First-principles data

Within DFT (r2SCAN), In5N2As2Sb [R3m] is found to have a lowest zone-centre optic mode frequency (negative when imaginary) of 25.51 cm-1.
hexagonal close-packed Al (+1.6% [0001] uniaxial strain) was studied in HISS, where its lowest zone-centre optic mode frequency (negative when imaginary) equals 142.1 cm-1.
Within DFT (r2SCAN), AlTaO4 [F-43m] is found to have a lowest zone-centre optic mode frequency (negative when imaginary) of 48.86 cm-1, a mean high-frequency relative permittivity of 2.142, a zero-frequency electronic refractive index (directional average) of 1.464 and a signed birefringence (n_ε − n_ω) of 0.000.
Hf2PtSi2 [Immm] was studied in vdW-DF2, where its lowest zone-centre optic mode frequency (negative when imaginary) equals 91.81 cm-1.
LaRu2GeAs [I4mm] was studied in PET-OMat-S (machine-learned potential), where its lowest zone-centre optic mode frequency (negative when imaginary) equals 100.6 cm-1.
SrGeSb2O8 [C2/m] was studied in hybrid DFT (HSE06), where its lowest zone-centre optic mode frequency (negative when imaginary) equals -42.41 cm-1.
TaMo7 [Im-3m] was studied in EAM (force field), where its lowest zone-centre optic mode frequency (negative when imaginary) equals 128.6 cm-1.
POF [P21] was studied in r²SCAN+D3(BJ), where its lowest zone-centre optic mode frequency (negative when imaginary) equals 78.91 cm-1.
SnMoS2Se2 [P-6m2] (on the lattice of TiMoS2Se2) was studied in rVV10, where its lowest zone-centre optic mode frequency (negative when imaginary) equals 32.76 cm-1.
Bi2S2Se [R-3m] was studied in PET-OMat-S+D3(BJ) (machine-learned potential), where its lowest zone-centre optic mode frequency (negative when imaginary) equals 42.12 cm-1.
PbSe2 [I4/mcm] (+1.5% [100] uniaxial strain) was studied in DFT (LDA), where its lowest zone-centre optic mode frequency (negative when imaginary) equals -48.93 cm-1.
Within rVV10, Ga2TeSe [P-6m2] is found to have a lowest zone-centre optic mode frequency (negative when imaginary) of 19.81 cm-1.
ScInAl2N4 [C2/m] was studied in hybrid DFT (HSE06), where its lowest zone-centre optic mode frequency (negative when imaginary) equals 171.8 cm-1.
Within DFT (PBEsol), ScPS2Se2 [C2] is found to have a lowest zone-centre optic mode frequency (negative when imaginary) of 58.36 cm-1.
In2Ga3AlAs6 [P3m1] was studied in DFT (PBEsol), where its lowest zone-centre optic mode frequency (negative when imaginary) equals 31.54 cm-1, its isotropic average of the lattice thermal conductivity tensor at 300 K equals 14.33 W/m·K, its lattice thermal conductivity perpendicular to the c axis at 300 K equals 16.68 W/m·K and its average κ_L at 300 K (isotopically pure) equals 14.42 W/m·K.
NiCu3Mg2 [P-3m1] (with the lattice vectors of NiCu3Al2) was studied in hybrid DFT (HSE06), where its lowest zone-centre optic mode frequency (negative when imaginary) equals 56.70 cm-1.
Ti2Pt2Cu2InAl [P-4m2] was studied in DFT (r2SCAN), where its lowest zone-centre optic mode frequency (negative when imaginary) equals 34.79 cm-1.
NaNO2 [Imm2] (at 5 GPa) was studied in PBEsol+D3, where its lowest zone-centre optic mode frequency (negative when imaginary) equals 170.8 cm-1.
Within hybrid DFT (HSE06), KRbMg3GeP4 [P2] (-2.4% uniaxial strain along [001]) is found to have a lowest zone-centre optic mode frequency (negative when imaginary) of 51.40 cm-1.
VPdAl2 [P4/mmm] was studied in vdW-DF2, where its lowest zone-centre optic mode frequency (negative when imaginary) equals 124.2 cm-1.
Within DFT (PBEsol), Mg3BN3 [P4/mmm] is found to have a lowest zone-centre optic mode frequency (negative when imaginary) of 144.7 cm-1, an isotropic average of the lattice thermal conductivity tensor at 300 K of 15.83 W/m·K, a lattice thermal conductivity perpendicular to the c axis at 300 K of 18.28 W/m·K and an average κ_L at 300 K (isotopically pure) of 16.31 W/m·K.
Within DFT (PBEsol), Hf3Sb [Pm-3m] is found to have a lowest zone-centre optic mode frequency (negative when imaginary) of 127.9 cm-1.
Within DFT (PBEsol), Ba2CN2H2 [P-3m1] is found to have a lowest zone-centre optic mode frequency (negative when imaginary) of 45.57 cm-1, a mean high-frequency relative permittivity of 3.577, a zero-frequency electronic refractive index (directional average) of 1.891 and a signed birefringence (n_ε − n_ω) of 0.279.
Within DFT (PBEsol), PdNi12Ag3 [P4/mmm] is found to have a lowest zone-centre optic mode frequency (negative when imaginary) of 73.14 cm-1.